Simulation summary

With HSE06, we obtain for the HfNiAs$_{2}$(100) surface (#129) (9.5 Å thick layer) a computed VBM–CBM gap of 0.0 eV.
Calculations on AlZr$_{6}$O (#148) with LDA yield a computed VBM–CBM gap of 0.0 eV.
With r²SCAN, we obtain for Zn$_{2}$GdKGe$_{2}$ (#194) a computed VBM–CBM gap of 0.0 eV.
With HISS, we obtain for SnGe4Si7 (P3m1) a computed VBM–CBM gap of 0.5 eV.